Computed values

1. NiCo2TiO6 (R3): PBEsol cell volume (hexagonal axes, Z = 3) 269.9 Å³, volume per atom 8.997 Å³
2. cubic vacancy-ordered double perovskite Rb2TeI6: optB86b-vdW unit cell volume 1548 Å³, number of atoms in the cell 36, volume per atom 43.01 Å³